{"formula": "Te24O49", "sg": "P1", "xc": "r²SCAN+rVV10", "energy of formation [eV/atom]": -1.09}
{"formula": "VSrSi2O6", "sg": "C2/c", "case": "T = 300 K", "xc": "r²SCAN+U", "frequency below which heat is carried (50%) [cm-1]": 86, "frequency below which heat is carried (90%) [cm-1]": 303}
{"formula": "NbHfCAs", "sg": "P-3m1", "xc": "r2SCAN", "absorption of a small sphere in water (400 to 700 nm) [μm²/μm³]": 14, "absorption of a small sphere in water (700 to 1350 nm) [μm²/μm³]": 5.0}
{"formula": "Zn2Si2P3As", "sg": "C2", "xc": "r2SCAN", "static permittivity": 11.6}